DFT results

## PtGe<sub>2</sub> (platinum digermanide) (Pnnm, no. 58)
PBEsol results
B<sub>0</sub>: 132 GPa

## Bi<sub>4</sub>Ta<sub>2</sub>O<sub>11</sub> (P-1, no. 2)
r²SCAN results
B<sub>0</sub>: 88 GPa

## Sc<sub>2</sub>CoNiGa<sub>10</sub> (P4/mmm, no. 123)
r²SCAN results
B<sub>0</sub>: 103 GPa

## LaAl<sub>5</sub> (P6/mmm, no. 191)
r²SCAN results
B<sub>0</sub>: 77 GPa

## NiTi<sub>2</sub>(PO<sub>4</sub>)<sub>3</sub> (R-3c, no. 167)
r2SCAN+U results
B<sub>0</sub>: 146 GPa

## MgBe<sub>3</sub>NOF<sub>9</sub> (P3c1, no. 158)
r2SCAN+rVV10 results
B<sub>0</sub>: 58 GPa

## Li7Cu2N3 (R-3m)
r2SCAN+rVV10 results
B<sub>0</sub>: 73 GPa

## C10H7Cl2NO (P-1)
r2SCAN+rVV10 results
B<sub>0</sub>: 13 GPa